BaZnCdGa2 (space group C2) / DFT-PBEsol / unit-cell volume: 227.3 Å³ / number of formula units Z: 2